Calculated properties

Formula	Space group	Case	Functional	Remark	Result
SnAg2Sc	Pmmn	-	r2SCAN	-	electronic density of states at the Fermi level N(EF) 0.39 per eV per atom
L10 IrMn	P4/mmm	dilute Sb impurity	r2SCAN	it replaces Ir	solution energy referenced to the solute chemical potential at saturation 0.45 eV; ΔV on adding the solute 9.0 Å³ per solute atom
AlNi4W	F-43m	cell parameters taken from WMn4Al	PBEsol+DMFT	-	largest paramagnetic-state d-shell local moment at long times 0.098 μ_B; largest instantaneous d-electron local moment 1.037 μ_B; m*/m_band 1.367
Mo2SSe2Te	P3m1	+1% (0001) biaxial strain	optB88-vdW	-	theoretical min. direct gap 0.578 eV